Calculated properties

PET-MAD-S 1.6 (machine-learned potential) predicts that AgH4K3 in Imm2 has a formation energy from the elements of -0.13 eV atom⁻¹. PBEsol gives Mo4W5 in P-3m1 (+4.5% shear, axes [1-100] and [0001]) (remark: doubtful) a strain energy of 15.52 meV per atom. r2SCAN gives AlAs3Ca2Pt7 in I-4m2 an absorption cross section per unit volume of a small sphere in water from 400 to 700 nm of 18 μm²/μm³ and an absorption cross section per unit volume of a small sphere in water from 700 to 1350 nm of 4.2 μm²/μm³. r²SCAN+rVV10 predicts that IrTe6Ti2 in C2/m has an interband part of Im ε(ω) at a photon energy of 0.5 eV of 6.1, an interband part of Im ε(ω) at a photon energy of 0.75 eV of 8.8, an interband part of Im ε(ω) at a photon energy of 1 eV of 16, an interband part of Im ε(ω) at a photon energy of 1.25 eV of 14, an interband part of Im ε(ω) at a photon energy of 1.5 eV of 12 and an interband part of Im ε(ω) at a photon energy of 2 eV of 13. r²SCAN and r²SCAN+rVV10 predicts that Al2Te3 (dialuminum tritelluride) in Cc has a highest polar LO phonon frequency of 371 cm^-1. r²SCAN with HSE06 band edges predicts that a germanium vacancy in K2NiF4-type dicalcium germanate in I4/mmm (at the chemical potential limit most favorable to the defect) has a formation energy E_f of the defect with charge +2 for a Fermi level at the top of the valence band of 3.11 eV, a formation energy E_f of the defect with charge +1 for a Fermi level at the top of the valence band of 4.15 eV, a formation energy E_f of the defect with charge -1 for a Fermi level at the top of the valence band of 6.49 eV, a formation energy E_f of the defect with charge -3 for a Fermi level at the top of the valence band of 9.68 eV and a formation energy E_f of the defect with charge -4 for a Fermi level at the top of the valence band of 12.14 eV. r²SCAN+U predicts that Sr3NiRu2O9 in P-3m1 has a Ru NQCC (absolute value) of 8.67 MHz and a position of the highest-frequency peak in the ruthenium NQR spectrum of 2.60 MHz. HSE06 predicts that the (11-1) surface of M-type GdTaO4 in C2/c (ending in O over Gd, from the bulk band edges) has a surface EA of 0.83 eV.